First-principles data

ZnCaSr3 [C2/m] | DFT (r2SCAN) | energy above the convex hull: 48 meV atom⁻¹ | E_coh: 1.84 eV atom⁻¹ | DOS at the Fermi level: 0.80 per eV per atom | bare electronic specific heat coefficient γ: 9.35 mJ/(mol K²) | volumetric mass density: 2.68 g/cc
In2Au7Ag2 [Immm] | DFT (r2SCAN) | energy above the convex hull: 14 meV atom⁻¹ | E_coh: 3.26 eV atom⁻¹ | DOS at the Fermi level: 0.29 per eV per atom | bare electronic specific heat coefficient γ: 7.6 mJ/(mol K²) | volumetric mass density: 14.52 g/cc | SOC-corrected formation energy: -0.127 eV atom⁻¹
GaPtEu [Pnma] | DFT (r2SCAN) | energy above the convex hull: 0.0 meV atom⁻¹ | E_coh: 4.57 eV atom⁻¹ | DOS at the Fermi level: 0.98 per eV per atom | bare electronic specific heat coefficient γ: 6.96 mJ/(mol K²) | volumetric mass density: 11.12 g/cc | SOC-corrected formation energy: -0.991 eV atom⁻¹
BaCoZnP [P4/nmm] | r2SCAN+rVV10 | energy above the convex hull: 142 meV atom⁻¹ | E_coh: 3.69 eV atom⁻¹ | DOS at the Fermi level: 0.48 per eV per atom | bare electronic specific heat coefficient γ: 4.48 mJ/(mol K²) | volumetric mass density: 5.67 g/cc
Ti3HfC2 [P-3m1] | DFT (r2SCAN) | energy above the convex hull: 67 meV atom⁻¹ | E_coh: 6.63 eV atom⁻¹ | DOS at the Fermi level: 0.65 per eV per atom | bare electronic specific heat coefficient γ: 9.12 mJ/(mol K²) | volumetric mass density: 6.79 g/cc | SOC-corrected formation energy: -0.695 eV atom⁻¹
ZnRb3F6 [I4/m] | DFT (r2SCAN) | energy above the convex hull: 12 meV atom⁻¹ | E_coh: 3.50 eV atom⁻¹ | DOS at the Fermi level: 0.54 per eV per atom | bare electronic specific heat coefficient γ: 12.7 mJ/(mol K²) | volumetric mass density: 4.01 g/cc
Ba2Ni2Ir [R-3m] | r2SCAN+rVV10 | energy above the convex hull: 4 meV atom⁻¹ | E_coh: 4.51 eV atom⁻¹ | DOS at the Fermi level: 0.53 per eV per atom | bare electronic specific heat coefficient γ: 6.20 mJ/(mol K²) | volumetric mass density: 6.73 g/cc | SOC-corrected formation energy: -0.135 eV atom⁻¹
W3Ru3Ir2 [Pmmm] | DFT (r2SCAN) | energy above the convex hull: 81 meV atom⁻¹ | E_coh: 7.27 eV atom⁻¹ | DOS at the Fermi level: 0.64 per eV per atom | bare electronic specific heat coefficient γ: 12.08 mJ/(mol K²) | volumetric mass density: 17.73 g/cc | SOC-corrected formation energy: -0.137 eV atom⁻¹
Pu2YCa3N6 [C2/m] | DFT (r2SCAN) | energy above the convex hull: 0.0 meV atom⁻¹ | E_coh: 5.27 eV atom⁻¹ | DOS at the Fermi level: 0.32 per eV per atom | bare electronic specific heat coefficient γ: 8.9 mJ/(mol K²) | volumetric mass density: 7.28 g/cc | SOC-corrected formation energy: -1.518 eV atom⁻¹
Sn3Au2Sc3 [P-62m] | DFT (r2SCAN) | energy above the convex hull: 123 meV atom⁻¹ | E_coh: 4.28 eV atom⁻¹ | DOS at the Fermi level: 0.55 per eV per atom | bare electronic specific heat coefficient γ: 10.40 mJ/(mol K²) | volumetric mass density: 8.61 g/cc | SOC-corrected formation energy: -0.704 eV atom⁻¹
RhLa2Sr [R3m] | DFT (r2SCAN) | energy above the convex hull: 13 meV atom⁻¹ | E_coh: 4.22 eV atom⁻¹ | DOS at the Fermi level: 0.56 per eV per atom | bare electronic specific heat coefficient γ: 5.28 mJ/(mol K²) | volumetric mass density: 4.96 g/cc
HfFeCoSi2 [I-4m2] | DFT (r2SCAN) | energy above the convex hull: 35 meV atom⁻¹ | E_coh: 5.60 eV atom⁻¹ | DOS at the Fermi level: 0.47 per eV per atom | bare electronic specific heat coefficient γ: 5.55 mJ/(mol K²) | volumetric mass density: 8.79 g/cc | SOC-corrected formation energy: -0.576 eV atom⁻¹
Mo5V5Si6 [Amm2] | DFT (r2SCAN) | energy above the convex hull: 0.0 meV atom⁻¹ | E_coh: 5.50 eV atom⁻¹ | DOS at the Fermi level: 0.71 per eV per atom | bare electronic specific heat coefficient γ: 26.7 mJ/(mol K²) | volumetric mass density: 6.94 g/cc
VNb2B6 [P6/mmm] | DFT (r2SCAN) | energy above the convex hull: 14 meV atom⁻¹ | E_coh: 6.83 eV atom⁻¹ | DOS at the Fermi level: 0.35 per eV per atom | bare electronic specific heat coefficient γ: 7.47 mJ/(mol K²) | volumetric mass density: 6.36 g/cc
Ag2ScY3 [P4/mmm] | DFT (r2SCAN) | energy above the convex hull: 35 meV atom⁻¹ | E_coh: 3.87 eV atom⁻¹ | DOS at the Fermi level: 0.78 per eV per atom | bare electronic specific heat coefficient γ: 10.98 mJ/(mol K²) | volumetric mass density: 5.64 g/cc
Cu3Li4RbF12 [Im-3] | DFT (r2SCAN) | energy above the convex hull: 43 meV atom⁻¹ | E_coh: 3.92 eV atom⁻¹ | DOS at the Fermi level: 0.76 per eV per atom | bare electronic specific heat coefficient γ: 36.0 mJ/(mol K²) | volumetric mass density: 4.13 g/cc
BaAu2Ge [I-4m2] | DFT (r2SCAN) | energy above the convex hull: 8 meV atom⁻¹ | E_coh: 3.83 eV atom⁻¹ | DOS at the Fermi level: 0.35 per eV per atom | bare electronic specific heat coefficient γ: 3.24 mJ/(mol K²) | volumetric mass density: 9.35 g/cc | SOC-corrected formation energy: -0.640 eV atom⁻¹
Fe2RhPd5 [Pbam] | DFT (r2SCAN) | energy above the convex hull: 31 meV atom⁻¹ | E_coh: 4.54 eV atom⁻¹ | DOS at the Fermi level: 0.57 per eV per atom | bare electronic specific heat coefficient γ: 10.72 mJ/(mol K²) | volumetric mass density: 10.87 g/cc
Fe8Nb3Mg [R3m] | DFT (r2SCAN) | energy above the convex hull: 23 meV atom⁻¹ | E_coh: 4.86 eV atom⁻¹ | DOS at the Fermi level: 0.82 per eV per atom | bare electronic specific heat coefficient γ: 23.0 mJ/(mol K²) | volumetric mass density: 7.63 g/cc
Y5Au2 [C2/c] | DFT (r2SCAN) | energy above the convex hull: 29 meV atom⁻¹ | E_coh: 4.50 eV atom⁻¹ | DOS at the Fermi level: 0.83 per eV per atom | bare electronic specific heat coefficient γ: 13.72 mJ/(mol K²) | volumetric mass density: 7.02 g/cc | SOC-corrected formation energy: -0.610 eV atom⁻¹
Al2Ag3Ca [Cmmm] | DFT (r2SCAN) | energy above the convex hull: 0.0 meV atom⁻¹ | E_coh: 3.25 eV atom⁻¹ | DOS at the Fermi level: 0.32 per eV per atom | bare electronic specific heat coefficient γ: 4.50 mJ/(mol K²) | volumetric mass density: 5.92 g/cc
YLa5Te6 [C2/m] | r2SCAN+rVV10 | energy above the convex hull: 9 meV atom⁻¹ | E_coh: 5.17 eV atom⁻¹ | DOS at the Fermi level: 0.66 per eV per atom | bare electronic specific heat coefficient γ: 18.7 mJ/(mol K²) | volumetric mass density: 6.52 g/cc | SOC-corrected formation energy: -1.782 eV atom⁻¹
Au4Ti [I4/m] | DFT (r2SCAN) | energy above the convex hull: 0.0 meV atom⁻¹ | DOS at the Fermi level: 0.38 per eV per atom | bare electronic specific heat coefficient γ: 4.45 mJ/(mol K²) | volumetric mass density: 16.34 g/cc | SOC-corrected formation energy: -0.330 eV atom⁻¹
Th6Mn23-type Yb6Fe23 [Fm-3m] | DFT (r2SCAN) | energy above the convex hull: 68 meV atom⁻¹ | E_coh: 4.06 eV atom⁻¹ | DOS at the Fermi level: 1.24 per eV per atom | bare electronic specific heat coefficient γ: 85.0 mJ/(mol K²) | volumetric mass density: 8.89 g/cc | SOC-corrected formation energy: 0.040 eV atom⁻¹